r2SCAN with HSE06 band edges gives Ti<sub>In</sub> in IGZO in R3m (remark: further charges may be stable) a number of unpaired spins in charge state +1 of 0.00 and a number of unpaired spins in charge state 0 of 1.
r2SCAN+rVV10 with HSE06 band edges gives V<sub>Te</sub> in molybdenum(IV) telluride in P-6m2 (2h (1/3, 2/3, z) site with z = 0.06) a number of unpaired spins in charge state 0 of 0.00, a number of unpaired spins in charge state -1 of 1 and a number of unpaired spins in charge state -2 of 0.00.
r2SCAN with HSE06 band edges predicts that Ti<sub>Ga</sub> in monoclinic gallium sesquioxide (4i site at (0.34, 0, 0.19)) (remark: further charges may be stable) has a number of unpaired spins in charge state +1 of 0.00 and a number of unpaired spins in charge state 0 of 1.
r2SCAN+rVV10 with HSE06 band edges gives Se<sub>W</sub> in tungsten sulfide selenide in P-6m2 (1d position, fractional coordinates 1/3, 2/3, 0.5) a number of unpaired spins in charge state +1 of 1, a number of unpaired spins in charge state 0 of 0.00 and a number of unpaired spins in charge state -1 of 1.
r2SCAN with HSE06 band edges predicts that Cu<sub>Ti</sub> in Cu<sub>2</sub>TiTe<sub>3</sub> in C2/m (remark: further charges may be stable) has a number of unpaired spins in charge state -2 of 1.
r2SCAN with HSE06 band edges predicts that Ge<sub>N</sub> in Sr<sub>5</sub>Ge<sub>2</sub>N<sub>6</sub> in C2/c (Wyckoff site 8f, x = 0.22, y = 0.07, z = 0.44) (remark: further charges may be stable) has a number of unpaired spins in charge state +3 of 0.00, a number of unpaired spins in charge state 0 of 1 and a number of unpaired spins in charge state -1 of 0.00.
r2SCAN with HSE06 band edges gives P<sub>S</sub> in Hf<sub>2</sub>N<sub>2</sub>S in Immm a number of unpaired spins in charge state +1 of 0.00, a number of unpaired spins in charge state 0 of 1 and a number of unpaired spins in charge state -1 of 0.00.
r2SCAN with HSE06 band edges gives Mo on V's site in scheelite-type LuVO4 in I41/a (remark: further charges may be stable) a number of unpaired spins in charge state +1 of 0.00 and a number of unpaired spins in charge state 0 of 1.
r2SCAN+rVV10 with HSE06 band edges gives Hf<sub>Ag</sub> in CsAgHfTe<sub>3</sub> in P2<sub>1</sub>/m a number of unpaired spins in charge state +2 of 1, a number of unpaired spins in charge state +1 of 2 and a number of unpaired spins in charge state 0 of 1.
r2SCAN+rVV10 with HSE06 band edges predicts that In on Cd's site in Cd(CH4N2S)2(SCN)2·2H2O in P-1 has a number of unpaired spins in charge state +1 of 0.00, a number of unpaired spins in charge state 0 of 1 and a number of unpaired spins in charge state -1 of 0.00.
r2SCAN with HSE06 band edges gives Zr<sub>Y</sub> in NaY(PO<sub>4</sub>)F in C2/m a number of unpaired spins in charge state +1 of 0.00, a number of unpaired spins in charge state 0 of 1 and a number of unpaired spins in charge state -1 of 2.